Task: estimate the r2SCAN+SOC result for Y₂ZrP₃ (Fmmm).
Answer: cell volume (24 atoms) 508.7 Å³

Task: estimate the RPBE+D3 result for AuIn2 (Fm-3m).
Answer: unit cell volume 295.4 Å³ and number of atoms in the cell 12

Q: What does DFT-PBEsol give for CsRb2Au3As2 (C2/m)?
A: The volume of the conventional unit cell is 478.3 Å³ and the number of formula units Z is 2.

Task: estimate the r2SCAN+SOC result for CrB-type molybdenum monoboride.
Answer: cell volume (Z = 4) 82.40 Å³ and volume per atom 10.30 Å³

Task: estimate the HISS result for Sn₃Ga (Pm3̄m).
Answer: unit-cell volume (Z = 1) 101.0 Å³

Q: What does OFR2 give for Ir₇Al (Fm3̄m)?
A: The unit-cell volume (Z = 4) is 449.2 Å³.

Q: What does DFT-PBE give for löllingite (iron diarsenide)?
A: The volume of the unit cell (6 atoms) is 92.85 Å³ and the volume per atom is 15.48 Å³.

Q: What does DFT-PBEsol give for Pb3ZnSe3Te (Pmm2)?
A: The cell volume V is 283.4 Å³ and the number of atoms in the cell is 8.

Q: What does DFT (r2SCAN) give for SrCaSi (Pnma)?
A: The cell volume V is 363.5 Å³ and the number of formula units Z is 4.

Q: What does DFT (r2SCAN) give for Sc4GaAs5 (Imm2)?
A: The cell volume is 544.1 Å³ and the number of atoms in the cell is 20.

Q: What does rigid-ion Morse (force field) give for Ba₂SrCaO₄ (P4/mmm)?
A: The volume of the unit cell (8 atoms) is 146.2 Å³ and the volume per atom is 18.27 Å³.

Q: What does hybrid DFT (HSE06) give for B3 calcium monosulfide?
A: The unit-cell volume is 248.8 Å³ and the number of atoms in the cell is 8.

Task: estimate the DFT (r2SCAN) result for tetragonal double perovskite barium holmium tantalate.
Answer: volume of the unit cell (20 atoms) 299.8 Å³

Q: What does r2SCAN+rVV10 give for Co₃Sn₃As₄ (C2/c)?
A: The cell volume V is 1411 Å³, the number of atoms in the cell is 80 and the volume per atom is 17.64 Å³.

Q: What does rev-vdW-DF2 give for TiS2 (C2/m)?
A: The unit-cell volume is 229.6 Å³ and the number of formula units Z is 4.

Task: estimate the r2SCAN+D3(BJ) result for Nb₅Se₂ (I4/mmm).
Answer: cell volume (Z = 2) 260.2 Å³

Task: estimate the DFT-PBE result for Mg₂AlTaO₆ (R3).
Answer: cell volume (hexagonal axes, 30 atoms) 315.6 Å³

Q: What does DFT (r2SCAN) give for full-Heusler ZrCo₂Ga?
A: The unit-cell volume is 218.8 Å³, the number of atoms in the cell is 16 and the volume per atom is 13.68 Å³.

Q: What does LAK give for PdSb (palladium monoantimonide) (F4̄3m)?
A: The unit-cell volume is 229.1 Å³ and the number of formula units Z is 4.

Q: What does rev-vdW-DF2 give for Mg4Al3GaS10 (Cm)?
A: The unit-cell volume (36 atoms) is 719.0 Å³ and the volume per atom is 19.97 Å³.

Task: estimate the rigid-ion Morse (force field) result for BaSr₂Mg₃O₆ (C2).
Answer: cell volume 388.0 Å³ and number of atoms in the cell 24

Q: What does DFT (r2SCAN) give for Ba₇In₄HfTa₄O₂₄ (R3m)?
A: The cell volume V (hexagonal axes) is 1708 Å³ and the number of formula units Z is 3.

Q: What does DFT (r2SCAN) give for V5Ni2Ru (P-4m2)?
A: The unit cell volume (Z = 1) is 100.1 Å³ and the volume per atom is 12.51 Å³.

Q: What does PET-OMat-S (machine-learned potential) give for Zr3NbN4 (Cmmm)?
A: The cell volume (16 atoms) is 189.3 Å³ and the volume per atom is 11.83 Å³.